{"formula": "orthorhombic GaGeCl", "sg": "No. 63", "xc": "r2SCAN+rVV10", "layer spacing in the crystal [Å]": 8.92, "shortest contact between layers [Å]": 3.58}